When C19H13ClN2O2 [P-1] is calculated with HSE06, the calculated bandgap energy is 2.07 eV.

We ran r2SCAN on the (001) face of AuAl [P2_1/c] and found that its work function is 4.49 eV.